Calculated properties

When interstitial Al in La4Al2O9 [P21/c] is calculated with r2SCAN with HSE06 band edges (remark: further charges may be stable), the transition level above valence band (+3/+1) is 4.11 eV and the transition level below conduction band (+3/+1) is 1.61 eV.
When P_Si in tetragonal La4Si2O7Se3 [I41/amd, No. 141] is calculated with r2SCAN with HSE06 band edges, the transition level above valence band (+1/-1) is 2.54 eV and the transition level below conduction band (+1/-1) is 0.79 eV.
We ran DD-RSH-CAM on Li_Ca in double perovskite Ca2ScSbO6 (remark: further charges may be stable) and found that its transition level above valence band (0/-1) is 2.03 eV and its transition level below conduction band (0/-1) is 5.46 eV.
When Pb on Te's site in PbTeO3 [P41] is calculated with r2SCAN with HSE06 band edges (remark: further charges may be stable), the transition level above valence band (+2/0) is 0.64 eV, the transition level below conduction band (+2/0) is 3.19 eV, the transition level above valence band (0/-2) is 1.46 eV and the transition level below conduction band (0/-2) is 2.37 eV.
We ran r2SCAN+rVV10 with HSE06 band edges on Li_Hg in rhombohedral HgGa4Sb4Te [R3m, No. 160] and found that its transition level above valence band (0/-1) is 0.02 eV and its transition level below conduction band (0/-1) is 0.55 eV.
When In_Si in amorphous SiO2 (site-to-site average) is calculated with DFT (r2SCAN) (remark: the same calculation in HSE06 failed its lab check; a learned potential made the glass), the transition level above valence band (0/-1) is 1.15 eV and the transition level above valence band (-1/-2) is 6.75 eV.
When N on S's site in Cu2InGaS4 [I-4] is calculated with DD-RSH-CAM, the transition level above valence band (0/-1) is 1.42 eV and the transition level below conduction band (0/-1) is 0.82 eV.
We ran hybrid DFT (HSE06) on Br vacancy in PrOBr [P4/nmm] (remark: 4f levels left out) and found that its transition level above valence band (+1/0) is 4.29 eV, its transition level below conduction band (+1/0) is 1.23 eV, its transition level above valence band (0/-1) is 4.88 eV and its transition level below conduction band (0/-1) is 0.64 eV.
We ran hybrid DFT (HSE06) on a nearest-neighbor S_Si–Zn_Si pair in c-Si and found that its transition level above valence band (+1/0) is 0.04 eV and its transition level below conduction band (+1/0) is 1.10 eV.
When C vacancy in C10H14Cl2N4O7P2 [C2/c] is calculated with hybrid DFT (HSE06) (remark: further charges may be stable), the transition level above valence band (+2/+1) is 1.08 eV, the transition level below conduction band (+2/+1) is 2.53 eV, the transition level above valence band (+1/0) is 1.17 eV, the transition level below conduction band (+1/0) is 2.44 eV, the transition level above valence band (0/-1) is 2.63 eV and the transition level below conduction band (0/-1) is 0.98 eV.
We ran hybrid DFT (HSE06) on H_i in orthorhombic SrThBr6 (strontium thorium bromide) [Pmma, No. 51] and found that its transition level above valence band (+1/-1) is 2.28 eV and its transition level below conduction band (+1/-1) is 1.53 eV.
We ran r2SCAN with HSE06 band edges on v_Ir in monoclinic MgTa2Ir3Sb3 (magnesium tantalum iridium antimonide) [Cc, No. 9] (at (0.36, 0.41, 0.11), Wyckoff 4a) and found that its transition level above valence band (+1/0) is 1.30 eV and its transition level below conduction band (+1/0) is 0.22 eV.